{"compound": "Mg3Zr2", "space_group": "R-3m", "system": "+1% biaxial strain in the (0001) plane", "method": "r2SCAN meta-GGA", "lowest optical phonon at the zone centre (negative if imaginary) [cm⁻¹]": 65.43}
{"compound": "CuFe3Ni3", "space_group": "R3m", "method": "SevenNet-0 (machine-learned potential)", "lowest optical phonon at the zone centre (negative if imaginary) [cm⁻¹]": 31.56}
{"compound": "SrCaBiI", "space_group": "R3m", "method": "PET-OMAD-S (machine-learned potential)", "lowest optical phonon at the zone centre (negative if imaginary) [cm⁻¹]": 47.99}
{"compound": "Cs2Al2P2S", "space_group": "C2/m", "system": "-2% biaxial strain in the (001) plane", "method": "r2SCAN meta-GGA", "lowest optical phonon at the zone centre (negative if imaginary) [cm⁻¹]": 51.16}
{"compound": "PbMg4Te3Se2", "space_group": "C2/m", "method": "PET-MAD-S 1.6 (machine-learned potential)", "lowest optical phonon at the zone centre (negative if imaginary) [cm⁻¹]": 54.01}
{"compound": "MnPt5", "space_group": "P4/mmm", "method": "GGA-PBEsol", "remark": "not the ground state", "lowest optical phonon at the zone centre (negative if imaginary) [cm⁻¹]": 51.54}
{"compound": "TiO2", "space_group": "Fd-3m", "method": "HSE06 hybrid DFT", "lowest optical phonon at the zone centre (negative if imaginary) [cm⁻¹]": -121.5}
{"compound": "Y2Ag3", "space_group": "I4/mmm", "method": "SevenNet-0 (machine-learned potential)", "lowest optical phonon at the zone centre (negative if imaginary) [cm⁻¹]": 68.18}
{"compound": "Ga4Sn", "space_group": "C2/m", "method": "PET-OMat-S (machine-learned potential)", "remark": "doubtful: it relaxed to a cell whose proportions differ from the given one's by over 8%", "lowest optical phonon at the zone centre (negative if imaginary) [cm⁻¹]": 39.65}
{"compound": "CdP2O6", "space_group": "P-31m", "method": "r2SCAN meta-GGA", "lowest optical phonon at the zone centre (negative if imaginary) [cm⁻¹]": 144.2, "mean electronic relative permittivity": 3.334, "long-wavelength refractive index (mean over directions)": 1.826, "birefringence (extraordinary less ordinary index)": -0.042}
{"compound": "RbLiZnF6", "space_group": "P312", "system": "on the lattice of RbLiHgF6", "method": "r2SCAN meta-GGA", "lowest optical phonon at the zone centre (negative if imaginary) [cm⁻¹]": 55.17}
{"compound": "MgYPt2Si2", "space_group": "P-3m1", "method": "GGA-PBEsol", "lowest optical phonon at the zone centre (negative if imaginary) [cm⁻¹]": 82.55, "resistivity from phonons at 300 K (in the basal plane) [μΩ cm]": 17.39, "resistivity from phonons at 300 K (along c) [μΩ cm]": 53.16, "electron-phonon coupling constant λ": 0.617, "electrons' mean free path at 300 K [nm]": 6.032}
{"compound": "Cd4SSeTe2", "space_group": "R3m", "method": "PET-MAD-S 1.6 (machine-learned potential)", "lowest optical phonon at the zone centre (negative if imaginary) [cm⁻¹]": 24.95}
{"compound": "Cs2AuPbF6", "space_group": "Fm-3m", "method": "r2SCAN meta-GGA", "lowest optical phonon at the zone centre (negative if imaginary) [cm⁻¹]": 52.75}
{"compound": "TiNbC2", "space_group": "R3m", "method": "SevenNet-0 (machine-learned potential)", "lowest optical phonon at the zone centre (negative if imaginary) [cm⁻¹]": 153.0}
{"compound": "MnPd2", "space_group": "C2/m", "method": "GGA-PBEsol", "remark": "not the ground state", "lowest optical phonon at the zone centre (negative if imaginary) [cm⁻¹]": 103.3}
{"compound": "NiSiO3", "space_group": "R-3", "method": "HSE06 hybrid DFT", "lowest optical phonon at the zone centre (negative if imaginary) [cm⁻¹]": 202.6}
{"compound": "AuNiIn", "space_group": "F-43m", "method": "DFT-LDA", "lowest optical phonon at the zone centre (negative if imaginary) [cm⁻¹]": 141.1}
{"compound": "NbIrPb", "space_group": "F-43m", "method": "PET-OMat-S (machine-learned potential)", "lowest optical phonon at the zone centre (negative if imaginary) [cm⁻¹]": 153.9}
{"compound": "wurtz-stannite Cu2CdSiSe4", "system": "+3% uniaxial strain along [010]", "method": "r2SCAN meta-GGA", "lowest optical phonon at the zone centre (negative if imaginary) [cm⁻¹]": 41.54}
{"compound": "3R-NbS2", "system": "+4.5% shear strain between [11-20] and [0001]", "method": "HSE06+D3(BJ)", "lowest optical phonon at the zone centre (negative if imaginary) [cm⁻¹]": 233.6}
{"compound": "Y3Al3Ta2O14", "space_group": "C2", "method": "MACE-MPA-0 (machine-learned potential)", "lowest optical phonon at the zone centre (negative if imaginary) [cm⁻¹]": 66.41}
{"compound": "MgCd3Zn2S6", "space_group": "P3m1", "method": "GGA-PBEsol", "lowest optical phonon at the zone centre (negative if imaginary) [cm⁻¹]": 28.80, "mean electronic relative permittivity": 5.790, "mean lattice thermal conductivity at 300 K [W/(m K)]": 7.067, "lattice thermal conductivity across the c axis at 300 K [W/(m K)]": 8.314, "mean lattice thermal conductivity at 300 K with a single isotope of each element [W/(m K)]": 7.319, "long-wavelength refractive index (mean over directions)": 2.406}
{"compound": "In3Al3P5N", "space_group": "P3m1", "method": "PET-MAD-S 1.6 (machine-learned potential)", "lowest optical phonon at the zone centre (negative if imaginary) [cm⁻¹]": 40.22}